With r2SCAN with spin–orbit coupling, we obtain for conduction electrons in NiSi3P4 (space group No. 121) (remark: The undoped crystal's own electrons and holes change the coefficient by 10 μV/K or more up to 10¹⁹ per cm³ at 600 K and up to 10²⁰ at 900 K, and the second set's often at heavier doping and lower temperature too. Those values hang on the gap, and on giving electrons and holes the same relaxation time. r2SCAN usually makes a gap too narrow. HSE06 gives these bands a gap of 0.90 eV) a Seebeck coefficient at 900 K and a carrier concentration of 1e+18 cm⁻³ of -3 μV/K, a Seebeck coefficient at 900 K and a carrier concentration of 1e+19 cm⁻³ of -119 μV/K, a Seebeck coefficient at 900 K and a carrier concentration of 1e+20 cm⁻³ of -287 μV/K and a Seebeck coefficient at 900 K and a carrier concentration of 1e+21 cm⁻³ of -140 μV/K.

Calculations on Cs2Sc2ZrSe6 (space group No. 12) with r2SCAN+rVV10 yield a magnitude of the Sc quadrupole coupling constant of 1.15 MHz, a frequency of the uppermost Sc NQR line of 0.247 MHz, a Vzz at the Zr nucleus of -0.35 ×10²¹ V/m², a zirconium electric field gradient (EFG) asymmetry parameter of 0.17, a magnitude of the Zr quadrupole coupling constant of 1.47 MHz and a frequency of the uppermost Zr NQR line of 0.440 MHz.

Calculations on Bi2CuScS5 (space group No. 36) with r2SCAN with spin–orbit coupling (remark: The undoped crystal's own electrons and holes change the coefficient by 10 μV/K or more up to 10¹⁸ per cm³ at 600 K and up to 10¹⁹ at 900 K, and the second set's often at heavier doping and lower temperature too. Those values, of which some even have their sign reversed, hang on the gap, and on giving electrons and holes the same relaxation time. r2SCAN usually makes a gap too narrow) yield a Seebeck coefficient along a at zero doping and T = 600 K of 48 μV/K, a Seebeck coefficient along a at zero doping and T = 900 K of 30 μV/K, an undoped b-axis Seebeck coefficient at 600 K of -810 μV/K, an undoped b-axis Seebeck coefficient at 900 K of -582 μV/K, an undoped c-axis Seebeck coefficient at 600 K of -284 μV/K and an undoped c-axis Seebeck coefficient at 900 K of -232 μV/K.

With r2SCAN+rVV10 with HSE06 band edges, we obtain for antisite Se on the Mo sublattice (Se_Mo) in 2H-MoSe2 (remark: further charges may be stable) a zero-phonon line (ZPL) for hole capture at q = -1 of 0.75 eV, a lattice relaxation energy for hole capture by the -1 charge state of 0.03 eV, a peak photon energy emitted if hole capture by the -1 charge state is radiative of 0.72 eV and an emission linewidth at room temperature for hole capture by the -1 charge state of 0.09 eV.